Simulation summary

HfPdGe2 [P4/mmm] / N12 / volume of the conventional unit cell 64.76 Å³ / number of formula units Z 1